Calculated properties

ordered ZnIn₀.₅Ga₀.₅PO (Pm), 2/2 superlattice by r2SCAN → mean distance from In to its 2 nearest neighbours 2.176 Å, mean distance from Ga to its 2 nearest neighbours 2.120 Å